Calculated properties

When MgZrAg2 (space group Fm-3m, No. 225) is calculated with r2SCAN meta-GGA, the wavelength of the dip in R(λ) is 690 nm and the R_min at the reflectivity dip is 49 %.
When YPdPtAl (space group P-6m2, No. 187) is calculated with r2SCAN meta-GGA, the wavelength of the dip in R(λ) is 490 nm and the R_min at the reflectivity dip is 34 %.
We ran r²SCAN+rVV10 on La4SnSb2 (space group I-42d, No. 122) and found that its wavelength of the dip in R(λ) is 650 nm and its R_min at the reflectivity dip is 33 %.
We ran r2SCAN meta-GGA on CaZn3Ga2 (space group C2/m, No. 12) and found that its wavelength of the dip in R(λ) is 540 nm and its R_min at the reflectivity dip is 59 %.
When Ta4Sb (space group I4/m, No. 87) is calculated with r2SCAN meta-GGA, the wavelength of the dip in R(λ) is 640 nm and the R_min at the reflectivity dip is 51 %.
We ran r2SCAN meta-GGA on BaIr2Cu (space group R3m, No. 160) and found that its wavelength of the dip in R(λ) is 420 nm and its R_min at the reflectivity dip is 43 %.
We ran r2SCAN meta-GGA on Ti4Zn2In5 (space group P2/m) and found that its wavelength of the dip in R(λ) is 400 nm and its R_min at the reflectivity dip is 41 %.
When Sr2RhPdGa4 (space group Amm2) is calculated with r2SCAN meta-GGA, the wavelength of the dip in R(λ) is 390 nm and the R_min at the reflectivity dip is 38 %.
We ran r2SCAN meta-GGA on La4RhAg3 (space group P4/mmm, No. 123) and found that its wavelength of the dip in R(λ) is 640 nm and its R_min at the reflectivity dip is 45 %.
We ran r²SCAN+rVV10 on La6TeBr8 (space group R-3, No. 148) and found that its wavelength of the dip in R(λ) is 530 nm and its R_min at the reflectivity dip is 35 %.